1. AlCoTa [P-62m]: DFT (r2SCAN) shear modulus G 103 GPa, elastic modulus 264 GPa, Poisson's ratio 0.28, ρ 10.4 g cm⁻³, bulk modulus −V(∂P/∂V) 198 GPa, elastic anisotropy index Aᵁ 0.36
2. YAgPd6O8 [Pm-3]: hybrid DFT (HSE06) theoretical minimum vertical gap between the valence and conduction bands 0.52 eV, theoretical E<sub>gap</sub> with SO coupling 0.44 eV, theoretical smallest direct gap including spin–orbit coupling (SOC) 0.44 eV
3. Y6PtTe3Se2 [C2/m]: r2SCAN+rVV10 Y 4d contribution to N(E<sub>F</sub>) in states per eV per Y atom 0.70, Pt 5d contribution to N(E<sub>F</sub>) in states per eV per Pt atom 0.12, Te 5s contribution to N(E<sub>F</sub>) in states per eV per Te atom 0.005, Te 5p contribution to N(E<sub>F</sub>) in states per eV per Te atom 0.088, Se 4p contribution to N(E<sub>F</sub>) in states per eV per Se atom 0.046
4. In<sub>2</sub>PbI<sub>2</sub>Cl<sub>2</sub> [C2/m]: r2SCAN+rVV10 E<sub>form</sub> -0.85 eV atom⁻¹
5. AcNa<sub>5</sub>O<sub>4</sub> [C2/m]: r2SCAN shifted to the HSE06 gap principal refractive index at 589 nm (24° from a) 1.77, refractive index n<sub>b</sub> at 589 nm 1.81, principal refractive index at 589 nm (axis inclined 36° to c) 1.81
6. Cu<sub>6</sub>BaTe<sub>6</sub>Se [P2]: DFT (r2SCAN) DOS at E<sub>F</sub> with SOC 0.03 per eV per atom
7. ordered Si<sub>0.1</sub>Ge<sub>0.9</sub> [Cm]: DFT (r2SCAN) E<sub>form</sub> 0.00 eV atom⁻¹
8. AuAg4In, (100) film, about 13 Å thick (on the ordered crystal's own axes), with Cu for the outermost Ag: DFT (PBEsol) DOS within ~0.2 eV of E<sub>F</sub> 0.316 states/eV per atom